Computed values

Ta3O6N [Cm], holes
functional: HSE06 with spin–orbit coupling
highest power factor over relaxation time (300 K): 6.7 ×10¹⁰ W/(m K² s)
highest power factor over relaxation time (600 K): 7.4 ×10¹⁰ W/(m K² s)
highest power factor over relaxation time (900 K): 8.0 ×10¹⁰ W/(m K² s)

Na3Al(HPO4)(PO4)(OH) [C2/m, no. 12], p-type conduction
functional: r2SCAN with spin–orbit coupling
remark: The holes are so heavy that they may hop rather than move in bands, which the calculation assumes
Seebeck coefficient at 600 K (doping 1e+18 per cm³): 762 μV/K
Seebeck coefficient at 600 K (doping 1e+19 per cm³): 564 μV/K
Seebeck coefficient at 600 K (doping 1e+20 per cm³): 364 μV/K
Seebeck coefficient at 600 K (doping 1e+21 per cm³): 158 μV/K

zircon-type terbium orthoarsenate, temperature: 300 K
functional: DFT-r2SCAN
lattice thermal conductivity within one 100 nm grain (a): 6.4 W/(m K)
lattice thermal conductivity within one 100 nm grain (b): 6.4 W/(m K)
lattice thermal conductivity within one 100 nm grain (c): 7.9 W/(m K)

Sr2BiVO6 [Cmc21, no. 36]
functional: DFT-r2SCAN
switching barrier upper bound: 142 meV/atom
polar well depth upper bound: 142 meV/atom
ideal switching field upper bound: 566 MV/cm
non-polar reference's energy above the crystal: 142 meV/atom

iron monotelluride [Cmme, no. 67]
functional: DFT-r2SCAN
shear modulus: 13 GPa
Young's modulus: 30 GPa

GaCrF3 [P-1, no. 2]
functional: r2SCAN+U+rVV10
elastic constant (C11): 40.2 GPa
elastic constant (C12): 16.4 GPa
elastic constant (C13): 13.1 GPa
elastic constant (C22): 31.3 GPa
elastic constant (C23): 1.5 GPa
elastic constant (C33): 44.8 GPa

C20H20F6O4PS12 [P-1], at 1.5 GPa
functional: optB86b-vdW
density of states within about 0.4 eV of the Fermi level: 0.063 states/eV per atom

KSe3 [C2, no. 5]
functional: r2SCAN+rVV10
volume: 30.4 Å³/atom

amorphous As29In17Se54
functional: r2SCAN+rVV10
remark: a learned potential made the glass; this method failed its lab check; its conductivities tend to be low
Allen-Feldman thermal conductivity (600 K): 0.168 W/(m K)

CoNbO4 [C2/m, no. 12], temperature: 300 K
functional: r2SCAN+U
lattice thermal conductivity within one 100 nm grain (a): 11 W/(m K)
lattice thermal conductivity within one 100 nm grain (b): 18 W/(m K)
lattice thermal conductivity within one 100 nm grain (c): 12 W/(m K)

Ba2Ga5Sn3 [C2/c]
functional: DFT-r2SCAN
resistivity times mean free path along worst axis: 86.3 ×10⁻¹⁶ Ω m²

Ge3O4 [P42/mbc, no. 135], O vacancy defect (Vac_O), 8g (0.33, 0.83, 0.25)
functional: r2SCAN with HSE06 band edges
remark: further charges may be stable
transition level above valence band (+2/+1): 0.61 eV
transition level below conduction band (+2/+1): 2.56 eV
transition level above valence band (+1/0): 1.11 eV
transition level below conduction band (+1/0): 2.07 eV
transition level above valence band (0/-1): 2.15 eV
transition level below conduction band (0/-1): 1.03 eV